Calculated properties

ordered Cs0.5K2.5Bi in P3m1 / r2SCAN / cell volume (8 atoms): 380.2 Å³
PdIn3 in I4/mmm / optB88-vdW / volume of the unit cell (8 atoms): 178.9 Å³
Sr3Mg3In2Ga in P-62m / PET-OMAD-S (machine-learned potential) / volume of the unit cell: 258.0 Å³ / number of formula units Z: 1
Cs2PtI4Br2 in I4/mmm / r2SCAN+rVV10 / conventional cell volume: 687.1 Å³ / number of formula units Z: 2 / volume per atom: 38.17 Å³
Nb2W2O11 in R-3m / MACE-MPA-0+D3(BJ) (machine-learned potential) / unit-cell volume (hexagonal axes, Z = 3): 738.8 Å³
Na3AlAs2 in Ibam / r2SCAN / volume of the unit cell (24 atoms): 578.2 Å³ / volume per atom: 24.09 Å³
Si7C in P-43m / GFN1-xTB (tight binding) / conventional cell volume (Z = 1): 151.1 Å³
TiBH in R-3m / r2SCAN / volume of the conventional unit cell (hexagonal axes): 140.6 Å³ / number of atoms in the cell: 18
AgIr2CuAl4 in P4mm / r2SCAN / unit cell volume (8 atoms): 112.2 Å³ / volume per atom: 14.03 Å³
tetragonal thallium monoselenide / r2SCAN / conventional cell volume: 469.9 Å³ / number of atoms in the cell: 16 / volume per atom: 29.37 Å³
La2HgSb4 in P-4m2 / r2SCAN+rVV10 / unit cell volume (Z = 1): 209.0 Å³ / volume per atom: 29.85 Å³
ScBi3As4 in Pc / r2SCAN+rVV10 / unit cell volume: 2110 Å³ / number of formula units Z: 10
TiV2ReHg2 in P4/nmm / r2SCAN / volume of the conventional unit cell (Z = 2): 209.0 Å³
CaAl2Si2-type BaMg2As2 in P-3m1 / LDA / conventional cell volume: 128.6 Å³ / number of formula units Z: 1
InGaS3 in P63/mmc / MACE-MPA-0 (machine-learned potential) / unit cell volume: 215.1 Å³ / number of atoms in the cell: 10 / volume per atom: 21.51 Å³
Li2Ni2Ga3 in R-3m / r2SCAN / cell volume (hexagonal axes): 265.0 Å³ / number of formula units Z: 3